Computed values

Nb$_{6}$SnTe (#200) was studied in r2SCAN meta-GGA, where its principal component of the electric field gradient at the niobium site equals -4.52 ×10²¹ V/m², its niobium electric field gradient (EFG) asymmetry parameter equals 0.15, its magnitude of e²qQ/h at the Nb site equals 34.9 MHz, its highest zero-field quadrupole resonance frequency of the Nb nuclei equals 5.81 MHz, its principal component of the electric field gradient at the tin site equals 0.00 ×10²¹ V/m² and its principal component of the electric field gradient at the tellurium site equals 0.00 ×10²¹ V/m².

Sc$_{2}$CrPt$_{9}$ (#123) was studied in LAK, where its net magnetic moment μ equals 0.28 μB per atom.

platinum difluoride (PtF$_{2}$) (#14) was studied in r2SCAN meta-GGA, where its volume equals 14.6 A^3/atom.

PtGeS (Pca21) was studied in HSE06 hybrid DFT, where its calculated min. direct gap equals 1.96 eV and its calculated band-gap energy (incl. SOC) equals 1.40 eV.

zinc phosphate (Zn$_{3}$(PO$_{4}$)$_{2}$) (#2) was studied in HSE06 hybrid DFT, where its calculated min. direct gap equals 5.54 eV and its calculated band-gap energy (incl. SOC) equals 5.28 eV.

Within r2SCAN+rVV10, a (1 0 1)-oriented surface of strontium zinc oxide (SrZnO$_{2}$) (#62) is found to have a surface IP of 4.28 eV.

Within r2SCAN meta-GGA, KSr$_{4}$(BO$_{3}$)$_{3}$ (#40) is found to have a shear modulus G of 44 GPa and a modulus of elasticity in tension of 113 GPa.

Within r2SCAN+rVV10, Nb$_{7}$Ir$_{6}$ (#166) is found to have an electronic DOS in a window of about ±0.4 eV centered on the Fermi energy of 0.803 states/eV per atom.

Within r2SCAN+rVV10, Ba2Bi3 (Pnna) is found to have a Ba 5p PDOS per atom integrated over occupied states of 6.0, an occupied Ba 5p band center relative to the Fermi level of -13.84 eV, a Bi 6s PDOS per atom integrated over occupied states of 1.9, an occupied Bi 6s band center relative to the Fermi level of -10.47 eV, a Bi 6p PDOS per atom integrated over occupied states of 4.0 and an occupied Bi 6p band center relative to the Fermi level of -1.95 eV.

Within r2SCAN meta-GGA, LuCoPO (P4/nmm) (+1.5% biaxial strain in the (001) plane) is found to have a lowest Γ-point phonon frequency excluding acoustic modes (imaginary reported as negative) of 61.04 1/cm.

Within r2SCAN+rVV10, a (0 1 0)-oriented surface of HgZnSe$_{2}$ (#33) (Se-terminated, with HgZn beneath) is found to have a Δz of surface Se (positive away from the slab center) of 0.17 angstrom.

Within MS1, Co$_{3}$Pt$_{2}$PdNi$_{2}$ (#47) (+2.4% uniaxial strain along [001]) is found to have an electronic DOS in a window of about ±0.2 eV centered on the Fermi energy of 0.676 states/eV per atom, an electron spin polarization in an energy window around E$_{F}$ of -44.54 % and a maximum atom-resolved spin moment of 2.084 Bohr magnetons.

Within DFT (PBEsol), Sr$_{4}$PbTe$_{5}$ (#139) is found to have a formation energy of -1.46 eV/atom.

Fr$_{2}$Np$_{2}$O$_{7}$ (#12) was studied in r2SCAN meta-GGA, where its elastic stiffness constant C$_{11}$ equals 154 GPa, its elastic stiffness constant C$_{12}$ equals 67.6 GPa, its elastic stiffness constant C$_{13}$ equals 25.3 GPa, its elastic stiffness constant C$_{22}$ equals 113 GPa, its elastic stiffness constant C$_{23}$ equals 21.7 GPa and its elastic stiffness constant C$_{33}$ equals 50.4 GPa.

Cs$_{4}$RbKAs$_{2}$ (#187) was studied in r2SCAN+SOC, where its SOC-corrected r2SCAN band gap equals 0.32 eV.

Within r2SCAN+U, BaSrYWO$_{6}$ (#2) is found to have a convex hull distance ΔE$_{hull}$ of 28 meV per atom and a density of 6.80 g/cm^3.

Mn$_{6}$GaSnC$_{2}$ (#123) was studied in r2SCAN meta-GGA (remark: metallic, and in good metals electrons carry most of the heat), where its B/G equals 1.60, its v$_{l}$ equals 5.32 km/s, its transverse wave speed c$_{T}$ equals 3.10 km/s, its Debye sound velocity v$_{D}$ equals 3.44 km/s, its T$_{D}$ equals 432 K and its theoretical minimum κ$_{L}$ equals 1.1 W/m-K.

Within r2SCAN meta-GGA, BaNi2Ge (Pmmn) is found to have a formation energy of -0.39 eV/atom.

Within r2SCAN+rVV10, MgS(100)/cubic ZnS(110) is found to have a work of separation per unit area of 0.694 J/m2, a minimum distance across the interface d$_{min}$ of 2.49 angstrom and an interfacial dipole energy of -1.14 eV.

Within r2SCAN-L, SnGe$_{3}$ (#115) (+2.25% shear strain between [110] and [001]) is found to have an electronic DOS in a window of about ±0.2 eV centered on the Fermi energy of 0.041 states/eV per atom.

Within PET-OMat-S (machine-learned potential), TaNbRu4 (P-3m1) (remark: without LO-TO splitting) is found to have a highest optical phonon frequency at Γ of 320 1/cm.

Within HSE06 hybrid DFT, BaAgPb2F8 (P-1) is found to have a calculated min. direct gap of 2.51 eV and a calculated band-gap energy (incl. SOC) of 2.46 eV.

Within PET-MAD-S 1.6 (machine-learned potential), CuAg3Cd2Ge2S2Te6 (P1) (at 2 GPa) is found to have a volume of 27.6 A^3/atom.

Within r2SCAN meta-GGA, Mg$_{3}$Rh$_{2}$In (#65) is found to have an absorption cross section per unit volume of a small sphere in water from 400 to 700 nm of 22 μm²/μm³ and an absorption cross section per unit volume of a small sphere in water from 700 to 1350 nm of 6.3 μm²/μm³.

the InAs/In$_{x}$Ga$_{1-x}$P (x = 0.9375) heterojunction on a (001) InP substrate was studied in HSE06+SOC, where its conduction band step from InAs to In$_{0.9375}$Ga$_{0.0625}$P equals 0.475 eV, its valence band step from In$_{0.9375}$Ga$_{0.0625}$P to InAs equals 0.571 eV, its calculated energy gap of InAs equals 0.319 eV and its calculated energy gap of In$_{0.9375}$Ga$_{0.0625}$P equals 1.365 eV.

Within ωB97X, Cu4Cl2IBr (I-4) is found to have a calculated E$_{g}$ of 6.99 eV.

Hg$_{2}$Pd$_{3}$ (#12) was studied in MACE-MPA-0 (machine-learned potential), where its lowest Γ-point phonon frequency excluding acoustic modes (imaginary reported as negative) equals 75.33 1/cm.

Within r2SCAN+D3(BJ)-ATM, vanadium substituting for Zn in zinc aluminate spinel (#227) (1 in 8) is found to have a total magnetization of the cell of 2.926 Bohr magnetons and a maximum atom-resolved spin moment of 2.204 Bohr magnetons.

Within r2SCAN meta-GGA, Y$_{5}$In$_{4}$Ga (#123) is found to have an elastic stiffness constant C$_{11}$ of 80.1 GPa, an elastic stiffness constant C$_{12}$ of 51.7 GPa, an elastic stiffness constant C$_{13}$ of 57.4 GPa, an elastic stiffness constant C$_{33}$ of 71.7 GPa, an elastic stiffness constant C$_{44}$ of 48.3 GPa and an elastic stiffness constant C$_{66}$ of 50.5 GPa.

NaHfPO$_{5}$ (#15) was studied in SevenNet-0+D3(BJ) (machine-learned potential), where its VRH shear modulus G equals 41.49 GPa, its VRH Young's modulus equals 105.8 GPa, its isotropic Poisson ratio (VRH) equals 0.275, its longitudinal acoustic velocity (polycrystalline average) equals 5.100 km/s, its polycrystalline transverse sound velocity equals 2.841 km/s and its θ$_{D}$ from elastic constants equals 404.6 K.

Within r2SCAN+rVV10 shifted to the HSE06 gap, Na$_{2}$BiGaBr$_{6}$ (#146) is found to have a refractive index at 589 nm (E ⊥ c) of 2.27 and a real part of the refractive index for E ∥ c at 589 nm of 2.28.

Nb3CrMn2 (P4/mmm) was studied in r2SCAN meta-GGA, where its DOS at E$_{F}$ equals 0.40 per eV per atom.